First-principles data

Mo3Fe (Pm-3n) / HISS / unit cell volume (Z = 2): 117.7 Å³